Calculated properties

r2SCAN+rVV10 predicts that V3O2Te4 in No. 12 has a first-neighbor distance r(V–O) of 1.85 angstrom and a first-neighbor distance r(V–Te) of 2.74 angstrom.
DFT (r2SCAN) gives Sc2InN3 in No. 10 a ΘD (elastic) of 701.2 K.
DFT (PBEsol) predicts that a (001) film of SrZn (about 12 Å thick, with Hg for the outermost Zn) has a work function Φ of 2.85 eV.
DSH gives the Hf_Zr defect in ZrSn2O6 in No. 162 (1 in 6) a computed largest gap near EF of 6.137 eV and a computed E_LUMO − E_HOMO of 6.137 eV.
hybrid DFT (HSE06) gives a nearest-neighbor Si_Ga–F_i pair in wurtzite GaN (remark: shallow levels aren't counted) a lowest stable charge state of 0 e.
DFT (r2SCAN) predicts that Sc2MgAg3 in No. 164 has a ρλ along the worst axis of 15.6 ×10⁻¹⁶ Ω m².
DFT (r2SCAN) predicts that Cs3Ca(AsO4)2 in No. 12 has a DOS effective mass md* of the conduction band of 3.3 m_0, a Nc at 300 K of 1.5e+20 cm^-3, a spacing of the two lowest conduction bands in the spin channel of the CBM of 4.36 eV, an E_CBM(opposite spin) − E_CBM of 4.20 eV, an effective mass (holes) of 4.4 m_0 and a hole density-of-states effective mass of 5.1 m_0.
DFT (r2SCAN) gives Sc2MgGeC in No. 123 a K0 of 103 GPa.
DFT (r2SCAN) gives GdRu2SiP in No. 107 a Gd 5d PDOS at EF (states/eV/Gd atom) of 0.41, a Gd 4f PDOS at EF (states/eV/Gd atom) of 0.041, a Ru 4d PDOS at EF (states/eV/Ru atom) of 0.35, a Si 3p PDOS at EF (states/eV/Si atom) of 0.11 and a P 3p PDOS at EF (states/eV/P atom) of 0.11.
r2SCAN+U predicts that CaV2O4 in No. 14 has a Bader partial charge averaged over Ca sites of 1.56 e, a Bader partial charge averaged over V sites of 1.92 e and a Bader partial charge averaged over O sites of -1.35 e.
r2SCAN+rVV10 gives CdCN3H6Br3 in No. 15 a conduction-band effective mass along b of 0.42 m_0, an electron effective mass along a direction 5° from [101] of 0.47 m_0 and an electron effective mass along a direction 6° from [10−1] of 0.58 m_0.
DFT (r2SCAN) gives ruthenium-99 Mössbauer spectra of Nb3Mo2Ru in No. 123 a δ(Ru) relative to metallic Ru of -0.02 mm/s, a Mössbauer quadrupole coupling of ruthenium of -0.41 mm/s, a main component Vzz of the EFG tensor at Ru of -5.27 ×10²¹ V/m² and an asymmetry parameter of the electric field gradient at Ru of 0.00.
MS0 gives Cd3Hg2S5 in No. 160 (-3% uniaxial strain along [0001]) a volume of 25.5 Å3/atom.
DFT (r2SCAN) predicts that PdNi7Si8 in No. 8 (+2% biaxial strain in the (010) plane, other dimensions held) has a mean nearest-neighbour distance of 2.307 angstrom, a d_min(Ni–first shell) of 2.274 angstrom and a distance from Ni to its farthest first-shell neighbor of 2.772 angstrom.
r2SCAN+rVV10 gives AgCdCl6 in No. 2 an electron effective mass of 35.00 m_0.
r2SCAN + SOC gives YPaSe4 in C2/m a r²SCAN bandgap including SOC of 1.02 eV.
hybrid DFT (HSE06) predicts that a nearest-neighbor As_Ge–F_i pair in diamond-cubic Ge in No. 227 (remark: shallow levels aren't counted) has a lowest-energy charge state throughout the bandgap of 0 e.
DFT (r2SCAN) gives the NbP (20-23) surface in No. 194 an E_surf of 1.18 J/m².
DFT (r2SCAN) gives NdCu2Ge2 in No. 139 a Nd 5d PDOS at EF (states/eV/Nd atom) of 0.40, a Cu 3d PDOS at EF (states/eV/Cu atom) of 0.090, a Ge 4s PDOS at EF (states/eV/Ge atom) of 0.020 and a Ge 4p PDOS at EF (states/eV/Ge atom) of 0.25.
DFT (r2SCAN) predicts that PdCu4Zn4 in No. 139 has a main component Vzz of the EFG tensor at Pd of 3.62 ×10²¹ V/m², an asymmetry parameter of the electric field gradient at Pd of 0.00, an abs(CQ) for Pd of 57.8 MHz, a highest Pd NQR frequency of 17.3 MHz, a main component Vzz of the EFG tensor at Cu of -1.94 ×10²¹ V/m² and an asymmetry parameter of the electric field gradient at Cu of 0.55.
r2SCAN+rVV10 gives CoAl(110) on Mo2C(101) (ζ-Fe2N structure) a work of separation W_sep of 3.67 J/m², a W_adh (upper limit 2 × metal surface energy) of 3.67 J/m², a contact angle of 68.2 ° and an interface spacing of 1.81 angstrom.
DFT (r2SCAN) predicts that BaMg9Ag2 in No. 141 has a bare Drude plasma energy of 3.24 eV, a lowest bare plasma energy over all polarisations of 2.42 eV, a lowest plasmon frequency of 9.52 eV, a plasmonic quality factor −ε1/ε2 at 633 nm of 0.87, an absorptance averaged over the solar spectrum in the opaque limit of 25 % and a visible light transmittance of a 10 nm film of 24 %.
hybrid DFT (HSE06) predicts that TaW2Mo in No. 6 has a computed bandgap energy of 0.00 eV.
DFT (r2SCAN) predicts that LaPa3N6 in No. 11 has a conduction-band effective mass along b of 0.68 m_0, a me* at 3° from a of 1.3 m_0 and an effective mass of electrons at an angle of 3° to the normal of the ab plane of 5.9 m_0.
DFT (r2SCAN) gives TbAl2Ge2 in No. 164 an abs(CQ) for Ge of 8.74 MHz and a highest Ge NQR frequency of 1.46 MHz.
r2SCAN+rVV10 with HSE06 band edges predicts that the Te_i defect in MgCdTe2 in No. 26 (in the growth that favours it most) (remark: further charges may be stable) has a formation energy at the VBM for charge state -2 of 6.10 eV.
PET-OMat-S (machine-learned potential) predicts that MgHfBi in P4/nmm has an elastic modulus C44 of 16.12 GPa, a νH of 0.332, a longitudinal sound velocity vl (polycrystalline) of 3.129 km s⁻¹, a vt (polycrystal) of 1.570 km s⁻¹ and a ΘD (elastic) of 180.4 K.
DFT (PBEsol) gives a thin film exposing the (10-10) face of Zr6CO2 (about 15 Å thick (on the ordered crystal's own axes)) a work function Φ of 3.12 eV.
DFT (r2SCAN) gives VZnC in P1 a ρ of 5.96 g cm⁻³, an energy relative to competing phases of 102 meV per atom, a cohesive energy Ec of 4.89 eV atom⁻¹ and a Fermi-level density of states of 0.37 per eV per atom.
r2SCAN+U predicts that ZnInMoO4 in Imma has an energy above the convex hull of 26 meV per atom and a ρ of 6.52 g cm⁻³.
PBEsol+DMFT predicts that FeRh4AuGa2 in No. 123 has a max. long-lived d moment (PM state) of 2.886 μ_B and a largest instantaneous d-shell magnetic moment of 3.045 μ_B.
r2SCAN+D3(BJ) gives N in No. 194 (+4.5% uniaxial strain along [11-20]) (remark: doubtful: two programs disagree under rev-vdW-DF2) a volume of 20.5 Å3/atom.